DFT results

SbO₂F in No. 123 by DFT (r2SCAN) → unit cell volume 58.48 Å³, number of formula units Z 1, volume per atom 14.62 Å³
GaAlN₂ in No. 187 by MACE-MPA-0 (machine-learned potential) → unit cell volume 42.66 Å³, number of formula units Z 1, volume per atom 10.66 Å³
Y₃TaCo₈ in No. 160 by DFT (PBEsol) → unit cell volume (hexagonal axes, Z = 3) 501.1 Å³
TlReCl6 in C2/c by r²SCAN+rVV10 → unit cell volume 841.0 Å³, number of formula units Z 4
TlLaSe₂ in No. 166 by HSEsol → unit cell volume (hexagonal axes) 373.4 Å³, number of atoms in the cell 12
FrNa2Bi in Pmmn by r²SCAN+D3(BJ)-ATM+SOC → unit cell volume 327.8 Å³, number of atoms in the cell 8, volume per atom 40.97 Å³
α-Ga₄GeO₈ by DFT (r2SCAN) → unit cell volume 282.1 Å³, number of formula units Z 2
Cu3PdCl8 in C2/m by r²SCAN+U+rVV10 → unit cell volume 525.8 Å³, number of formula units Z 2
Co₃Ag₂Ru₃ in No. 156 by DFT (PBEsol) (remark: not the ground state) → unit cell volume (Z = 1) 104.8 Å³
CdI2-type MgBr2 in P-3m1 by PBE+D3(BJ) → unit cell volume (Z = 1) 79.05 Å³
Se (elemental selenium) in No. 152 by PBE+D3(BJ) → unit cell volume 73.03 Å³, number of atoms in the cell 3, volume per atom 24.34 Å³
ramsdellite titanium(IV) oxide by PET-OMAD-S (machine-learned potential) → unit cell volume 135.7 Å³, number of atoms in the cell 12
Sr₅CaAg₄Zn₂ in No. 12 by DFT (r2SCAN) → unit cell volume 689.5 Å³, number of formula units Z 2
Ni₆InSb in No. 187 by PET-OMat-S (machine-learned potential) → unit cell volume 103.2 Å³, number of atoms in the cell 8
InAl₃PAs₃ in No. 6 by PET-OMAD-S (machine-learned potential) → unit cell volume 187.4 Å³, number of atoms in the cell 8
Y4Ag2InGa in R-3m by PET-OMAD-S (machine-learned potential) → unit cell volume (hexagonal axes) 562.7 Å³, number of formula units Z 3, volume per atom 23.45 Å³
ScRuP in P-62m by DFT (PBE) → unit cell volume 135.2 Å³, number of formula units Z 3, volume per atom 15.03 Å³
ZrCoGa in No. 189 by DFT (PBEsol) → unit cell volume (Z = 3) 135.0 Å³
cubic gallium(III) antimonide by HSE06+D3 → unit cell volume (Z = 4) 221.2 Å³
Tb₂CTe in No. 166 by DFT (r2SCAN) → unit cell volume (hexagonal axes) 271.3 Å³, number of atoms in the cell 12, volume per atom 22.61 Å³
HfZr₂N in No. 5 by PET-OMat-S (machine-learned potential) → unit cell volume (Z = 4) 287.8 Å³
stannite-type CZGeS by DFT (r2SCAN) → unit cell volume (Z = 2) 296.3 Å³, volume per atom 18.52 Å³
Co₁₁ZnGa₂₄ in No. 139 by DFT (r2SCAN) → unit cell volume 1070 Å³, number of atoms in the cell 72, volume per atom 14.86 Å³
PtAu in No. 187 by DFT (PBEsol) → unit cell volume 31.97 Å³, number of formula units Z 1
TiAl (titanium monoaluminide) in No. 227 by DFT (LDA) (remark: doubtful) → unit cell volume 244.6 Å³, number of atoms in the cell 16, volume per atom 15.28 Å³
Ga₄Te₂SeS in No. 8 by MACE-MPA-0+D3(BJ) (machine-learned potential) → unit cell volume 420.5 Å³, number of formula units Z 2, volume per atom 26.28 Å³
AgBSi in No. 194 by DFT (PBEsol) → unit cell volume (6 atoms) 82.48 Å³
Er2RhPtH in P4/mmm by DFT (r2SCAN) → unit cell volume (5 atoms) 82.35 Å³
Sc2InGa3N6 in Pm by DFT (PBEsol) → unit cell volume (12 atoms) 126.8 Å³
Ca₄La₃YIr₄Zn₄ in No. 5 by hybrid DFT (HSE06) → unit cell volume (Z = 2) 784.3 Å³
CaPdP in No. 26 by hybrid DFT (HSE06) → unit cell volume (12 atoms) 237.7 Å³
RhPtAl₂ in No. 123 by DFT (LDA) → unit cell volume 53.85 Å³, number of atoms in the cell 4, volume per atom 13.46 Å³